Calculated properties

## cubic Dy-Cu-Al compound Dy₆Cu₁₆Al₇ in Fm-3m
r2SCAN results
net magnetic moment excluding 4f moments: 0.67 μB per formula unit
magnetisation excluding the 4f contribution: 0.017 T
degree of spin polarisation at the Fermi energy in per cent (4f moments omitted): 5

## Pr3Mn2Sb3O14 in R-3m
r2SCAN+U results
net magnetic moment excluding 4f moments: 0.00 μB per formula unit

## orthorhombic erbium nickel telluride Er₇Ni₂Te₂ in Imm2
r2SCAN results
net magnetic moment excluding 4f moments: 0.43 μB per formula unit
magnetisation excluding the 4f contribution: 0.018 T
degree of spin polarisation at the Fermi energy in per cent (4f moments omitted): 9

## tetragonal sodium praseodymium copper fluoride NaPrCu₂F₈ in I422
r2SCAN results
net magnetic moment excluding 4f moments: 0.00 μB per formula unit

## CsErVBr6 in P312
r2SCAN+U+rVV10 results
net magnetic moment excluding 4f moments: 3 μB per formula unit
magnetisation excluding the 4f contribution: 0.10 T